Calculated properties

Q: What does r²SCAN, against HSE06's band edges give for nitrogen at the oxygen position (N_O) in Cd2BeO3 (space group Cmc2_1, #36)?
A: The defect's donor level, below the conduction-band bottom is 1.23 eV, the defect's deepest level, from the nearer band edge is 0.92 eV, the defect's acceptor level, above the valence-band top is 1.68 eV, the defect's classical barrier to capture is 0.57 eV and the peak energy of the acceptor's emission is 1.12 eV.